| Formula | Space group | Theory | Result |
|---|---|---|---|
| orthorhombic Sc6Ir5In intermetallic | Immm, #71 | DFT (r2SCAN) | electrons per atom (filled shells, Sc 3d) 1.9; band centre from the Fermi level (filled shells, Sc 3d) -2.81 eV; electrons per atom (filled shells, Ir 5d) 8.1; band centre from the Fermi level (filled shells, Ir 5d) -3.04 eV; electrons per atom (filled shells, In 5s) 1.2; band centre from the Fermi level (filled shells, In 5s) -6.63 eV |
| AuSbS2 | R-3m | r²SCAN+rVV10 | electrons per atom (filled shells, Au 5d) 9.5; band centre from the valence band top (filled shells, Au 5d) -3.36 eV; electrons per atom (filled shells, Sb 5s) 2.0; band centre from the valence band top (filled shells, Sb 5s) -8.31 eV; electrons per atom (filled shells, Sb 5p) 2.2; electrons per atom (filled shells, S 3p) 4.7 |
| V-phase Ti4Ni4Si7 | - | DFT (r2SCAN) | electrons per atom (filled shells, Ti 3d) 3.1; band centre from the Fermi level (filled shells, Ti 3d) -2.04 eV; electrons per atom (filled shells, Ni 3d) 8.9; band centre from the Fermi level (filled shells, Ni 3d) -3.04 eV; electrons per atom (filled shells, Si 3p) 3.0; band centre from the Fermi level (filled shells, Si 3p) -4.37 eV |
| monoclinic americium niobium oxide AmNbO4 | P2/c, #13 | DFT (r2SCAN) | electrons per atom (filled shells, O 2p) 4.8; band centre from the valence band top (filled shells, O 2p) -4.09 eV |
| ZnTiSb(PO4)3 | R3c | DFT (r2SCAN) | electrons per atom (filled shells, Sb 5p) 1.4; band centre from the valence band top (filled shells, Sb 5p) -5.43 eV; electrons per atom (filled shells, P 3p) 1.0; band centre from the valence band top (filled shells, P 3p) -6.51 eV; electrons per atom (filled shells, O 2p) 5.0; band centre from the valence band top (filled shells, O 2p) -4.34 eV |
| Mg2Rh5AuB2 | P4/mbm | DFT (r2SCAN) | electrons per atom (filled shells, Rh 4d) 8.4; band centre from the Fermi level (filled shells, Rh 4d) -2.64 eV; electrons per atom (filled shells, Au 5d) 9.6; band centre from the Fermi level (filled shells, Au 5d) -4.44 eV; electrons per atom (filled shells, B 2p) 2.4; band centre from the Fermi level (filled shells, B 2p) -4.52 eV |
| monoclinic manganese cobalt boride MnCo3B4 | Pm, #6 | DFT (r2SCAN) | electrons per atom (filled shells, Mn 3d) 5.8; band centre from the Fermi level (filled shells, Mn 3d) -2.76 eV; electrons per atom (filled shells, Co 3d) 7.8; band centre from the Fermi level (filled shells, Co 3d) -2.38 eV; electrons per atom (filled shells, B 2p) 2.7; band centre from the Fermi level (filled shells, B 2p) -5.65 eV |
| C26H18Br2Cl2CuN4O6S2 | P-1 | r²SCAN+rVV10 | electrons per atom (filled shells, C 2p) 2.7; band centre from the valence band top (filled shells, C 2p) -5.41 eV; electrons per atom (filled shells, O 2p) 4.7; band centre from the valence band top (filled shells, O 2p) -4.44 eV; electrons per atom (filled shells, S 3p) 1.5; band centre from the valence band top (filled shells, S 3p) -7.96 eV |
| tetragonal Ru4InSn6 intermetallic | I-42m, #121 | DFT (r2SCAN) | electrons per atom (filled shells, Sn 5s) 1.4; band centre from the Fermi level (filled shells, Sn 5s) -7.21 eV; electrons per atom (filled shells, Sn 5p) 2.4; band centre from the Fermi level (filled shells, Sn 5p) -3.00 eV |
| orthorhombic SeS | P212121, #19 | r²SCAN+rVV10 | electrons per atom (filled shells, Se 4p) 3.9; band centre from the valence band top (filled shells, Se 4p) -3.45 eV; electrons per atom (filled shells, S 3p) 4.2; band centre from the valence band top (filled shells, S 3p) -3.67 eV |
| rhombohedral bismuth aluminum chloride Bi5Al3Cl12 | R-3c, #167 | r²SCAN+rVV10 | electrons per atom (filled shells, Bi 6s) 1.9; band centre from the valence band top (filled shells, Bi 6s) -9.45 eV; electrons per atom (filled shells, Bi 6p) 2.6; band centre from the valence band top (filled shells, Bi 6p) -1.35 eV; electrons per atom (filled shells, Al 3p) 1.5; electrons per atom (filled shells, Cl 3p) 5.5 |
| tetragonal SrCoCmO4 | I4mm, #107 | r²SCAN+U | electrons per atom (filled shells, Co 3d) 7.1; band centre from the valence band top (filled shells, Co 3d) -2.73 eV; electrons per atom (filled shells, Cm 6d) 1.2; band centre from the valence band top (filled shells, Cm 6d) -2.76 eV; electrons per atom (filled shells, Cm 5f) 7.1; band centre from the valence band top (filled shells, Cm 5f) -1.02 eV |
| hexagonal Mg3CoPd2Sn3 intermetallic | P-62m, #189 | DFT (r2SCAN) | electrons per atom (filled shells, Sn 5p) 3.2; band centre from the Fermi level (filled shells, Sn 5p) -3.43 eV |
| TlMnF4·H2O | C2/c | r²SCAN+U | electrons per atom (filled shells, O 2p) 5.0; band centre from the valence band top (filled shells, O 2p) -4.38 eV; electrons per atom (filled shells, H 1s) 0.3; band centre from the valence band top (filled shells, H 1s) -7.44 eV; electrons per atom (filled shells, F 2p) 5.6; band centre from the valence band top (filled shells, F 2p) -3.77 eV |
| rhombohedral praseodymium iron nitride Pr2Fe17N3 | R-3m, #166 | DFT (r2SCAN) | electrons per atom (filled shells, Pr 5d) 2.3; band centre from the Fermi level (filled shells, Pr 5d) -2.69 eV; electrons per atom (filled shells, Fe 3d) 6.7; band centre from the Fermi level (filled shells, Fe 3d) -2.65 eV; electrons per atom (filled shells, N 2p) 4.2; band centre from the Fermi level (filled shells, N 2p) -5.22 eV |
| CuMnS2 | P-4m2 | DFT (r2SCAN) | electrons per atom (filled shells, Cu 3d) 9.6; band centre from the Fermi level (filled shells, Cu 3d) -2.37 eV; electrons per atom (filled shells, Mn 3d) 5.3; band centre from the Fermi level (filled shells, Mn 3d) -3.09 eV; electrons per atom (filled shells, S 3p) 4.9; band centre from the Fermi level (filled shells, S 3p) -3.61 eV |
| tetragonal scandium hafnium tantalum oxide ScHfTaO6 | P42nm, #102 | DFT (r2SCAN) | electrons per atom (filled shells, Sc 3d) 1.1; band centre from the valence band top (filled shells, Sc 3d) -2.99 eV; electrons per atom (filled shells, Hf 5d) 1.6; band centre from the valence band top (filled shells, Hf 5d) -3.48 eV; electrons per atom (filled shells, Ta 5d) 2.3; band centre from the valence band top (filled shells, Ta 5d) -3.96 eV |
| calcium ferrite-type NaRh2O4 | - | DFT (r2SCAN) | electrons per atom (filled shells, Rh 4d) 7.2; band centre from the Fermi level (filled shells, Rh 4d) -3.08 eV; electrons per atom (filled shells, O 2p) 4.9; band centre from the Fermi level (filled shells, O 2p) -4.55 eV |
| monoclinic BaAg2GeSe2S2 | C2, #5 | r²SCAN+rVV10 | electrons per atom (filled shells, Ag 4d) 9.8; band centre from the valence band top (filled shells, Ag 4d) -4.28 eV; electrons per atom (filled shells, Ba 5p) 6.0; band centre from the valence band top (filled shells, Ba 5p) -13.56 eV; electrons per atom (filled shells, Ge 4s) 1.2; band centre from the valence band top (filled shells, Ge 4s) -11.03 eV |
| hexagonal scandium zirconium manganese arsenide Sc3Zr3MnAs2 | P-62m, #189 | DFT (r2SCAN) | electrons per atom (filled shells, As 4s) 1.5; band centre from the Fermi level (filled shells, As 4s) -11.60 eV; electrons per atom (filled shells, As 4p) 3.9; band centre from the Fermi level (filled shells, As 4p) -3.74 eV |
| tetragonal strontium ruthenium iridium arsenide SrRuIrAs2 | I-4m2, #119 | DFT (r2SCAN) | electrons per atom (filled shells, Ru 4d) 7.4; band centre from the Fermi level (filled shells, Ru 4d) -2.71 eV; electrons per atom (filled shells, Ir 5d) 8.0; band centre from the Fermi level (filled shells, Ir 5d) -3.49 eV; electrons per atom (filled shells, As 4s) 1.7; band centre from the Fermi level (filled shells, As 4s) -12.16 eV |
| cubic Ba2AgBi intermetallic | Fm-3m, #225 | r²SCAN+rVV10 | electrons per atom (filled shells, Ba 5p) 6.0; band centre from the valence band top (filled shells, Ba 5p) -14.22 eV; electrons per atom (filled shells, Ag 4d) 9.9; band centre from the valence band top (filled shells, Ag 4d) -4.53 eV; electrons per atom (filled shells, Bi 6s) 1.8; band centre from the valence band top (filled shells, Bi 6s) -10.20 eV |
| La2Sc2O5 | Imma | DFT (r2SCAN) | electrons per atom (filled shells, La 5d) 1.4; band centre from the Fermi level (filled shells, La 5d) -4.74 eV; electrons per atom (filled shells, La 4f) 0.2; band centre from the Fermi level (filled shells, La 4f) -3.62 eV; electrons per atom (filled shells, Sc 3d) 1.3; band centre from the Fermi level (filled shells, Sc 3d) -5.30 eV |
| orthorhombic YAg3Al2 intermetallic | Cmcm, #63 | DFT (r2SCAN) | electrons per atom (filled shells, Y 4d) 2.0; band centre from the Fermi level (filled shells, Y 4d) -2.04 eV; electrons per atom (filled shells, Ag 4d) 9.7; band centre from the Fermi level (filled shells, Ag 4d) -5.53 eV; electrons per atom (filled shells, Al 3p) 2.7; band centre from the Fermi level (filled shells, Al 3p) -3.21 eV |